{"compound": "AlGa3N4", "space_group": "Amm2", "method": "hybrid DFT (HSE06)", "unit cell volume (16 atoms) [Å³]": 185.8, "volume per atom [Å³]": 11.61}
{"compound": "MgScYAl", "space_group": "#216", "method": "MS1", "unit cell volume [Å³]": 366.5, "number of atoms in the cell": 16}
{"compound": "La2Ir2Ga3", "space_group": "C2/m", "method": "DFT (r2SCAN)", "volume of the conventional unit cell [Å³]": 289.4, "number of formula units Z": 2}
{"compound": "SrZnO₂", "space_group": "#62", "method": "DFT-PBEsol", "conventional cell volume [Å³]": 216.3, "number of atoms in the cell": 16}
{"compound": "YPt2In", "space_group": "Fm-3m", "method": "mBEEF", "unit cell volume (16 atoms) [Å³]": 304.2}
{"compound": "Cu₂GeTe₃", "space_group": "#9", "method": "DFT-PBEsol", "unit-cell volume [Å³]": 628.3, "number of formula units Z": 4}
{"compound": "FeGaF₅", "space_group": "#12", "method": "r2SCAN+U", "cell volume [Å³]": 175.4, "number of formula units Z": 2}
{"compound": "C14 YRu₂", "method": "DFT-PBEsol", "cell volume [Å³]": 206.6, "number of atoms in the cell": 12}
{"compound": "TiNiSi", "space_group": "#216", "method": "DFT-PBEsol", "volume of the conventional unit cell [Å³]": 167.8, "number of formula units Z": 4, "volume per atom [Å³]": 13.98}
{"compound": "Sc₃Ti₂GaCo₆", "space_group": "#71", "method": "DFT-PBEsol", "cell volume (Z = 2) [Å³]": 319.7, "volume per atom [Å³]": 13.32}
{"compound": "B2NAs", "space_group": "P-6m2", "method": "rev-vdW-DF2", "volume of the unit cell [Å³]": 53.68, "number of atoms in the cell": 4}
{"compound": "Cs₂WOF₆", "space_group": "#9", "method": "hybrid DFT (HSE06)", "unit-cell volume (Z = 4) [Å³]": 829.6}
{"compound": "Mg2Ge2PAs3", "space_group": "P1", "method": "PET-OMAD-S (machine-learned potential)", "unit cell volume (8 atoms) [Å³]": 191.3}
{"compound": "Ga₇AlAs₇P", "space_group": "#160", "method": "DFT (r2SCAN)", "unit cell volume (hexagonal axes) [Å³]": 1077, "number of atoms in the cell": 48}
{"compound": "B-Ta₂O₅", "space_group": "#15", "method": "DFT (r2SCAN)", "cell volume V [Å³]": 335.4, "number of atoms in the cell": 28}
{"compound": "BaBe₃B", "space_group": "#194", "method": "DFT (r2SCAN)", "unit cell volume (Z = 4) [Å³]": 326.2}
{"compound": "In5Ga3As5Sb3", "space_group": "R3m", "method": "DFT-PBEsol", "volume of the conventional unit cell (hexagonal axes) [Å³]": 1367, "number of atoms in the cell": 48}
{"compound": "NbMn₂Ni₉", "space_group": "#123", "method": "DFT (r2SCAN)", "volume of the unit cell [Å³]": 138.2, "number of atoms in the cell": 12}
{"compound": "Ta4Ni2Pt3", "space_group": "Cmmm", "method": "DFT (r2SCAN)", "unit cell volume (Z = 2) [Å³]": 270.4}
{"compound": "Re3B", "space_group": "Cmcm", "method": "PET-OMAD-S (machine-learned potential)", "cell volume V (16 atoms) [Å³]": 195.4}
{"compound": "V₂WCr₂", "space_group": "#166", "method": "hybrid DFT (HSE06)", "volume of the unit cell (hexagonal axes, 15 atoms) [Å³]": 191.8}
{"compound": "GeHfO3", "space_group": "P21/m", "method": "DFT-PBEsol", "volume of the conventional unit cell [Å³]": 133.7, "number of atoms in the cell": 10}
{"compound": "InBP₂", "space_group": "#160", "method": "DFT (LDA)", "unit cell volume (hexagonal axes, 12 atoms) [Å³]": 208.8}
{"compound": "ScNiGe", "space_group": "#189", "method": "r2SCAN+rVV10", "unit cell volume [Å³]": 137.4, "number of formula units Z": 3}
{"compound": "NbCuNi", "space_group": "#28", "method": "MACE-MPA-0 (machine-learned potential)", "unit cell volume [Å³]": 162.3, "number of formula units Z": 4, "volume per atom [Å³]": 13.52}
{"compound": "Li3HfV2Se6", "space_group": "C2/m", "method": "DFT (r2SCAN)", "unit cell volume [Å³]": 465.4, "number of formula units Z": 2}
{"compound": "orthoferrite SmFeO₃", "space_group": "#62", "method": "HSE06+D3", "volume of the conventional unit cell [Å³]": 227.4, "number of atoms in the cell": 20, "volume per atom [Å³]": 11.37}
{"compound": "K₂Si₃S₇", "space_group": "#1", "method": "DFT (r2SCAN)", "cell volume [Å³]": 313.4, "number of formula units Z": 1}
{"compound": "K₃NbO₃(O₂)", "space_group": "#62", "method": "DFT (r2SCAN)", "volume of the conventional unit cell [Å³]": 649.1, "number of formula units Z": 4}
{"compound": "NaSn", "space_group": "P4/mmm", "method": "DFT-PBEsol", "volume of the conventional unit cell [Å³]": 50.51, "number of formula units Z": 1}
{"compound": "Y2Pd4AlSn", "space_group": "P4/mmm", "method": "DFT-PBEsol", "unit cell volume (8 atoms) [Å³]": 145.0}
{"compound": "VCuNi", "space_group": "#187", "method": "DFT-PBEsol", "cell volume (3 atoms) [Å³]": 34.65}